Calculated properties

| compound | space group | functional | real relative permittivity (n² − k²) at 633 nm | imaginary relative permittivity (2nk) at 633 nm |
|---|---|---|---|---|
| La2Zn4GaAl3 | P-4m2 | r²SCAN | -0.34 | 28 |
| MnPd2Pt5 | I4/mmm | r²SCAN | -17 | 28 |
| BiSbAs | Cm | r2SCAN+rVV10 | 0.02 | 41 |
| ZnSn | P6₃/mmc | r²SCAN | -25 | 15 |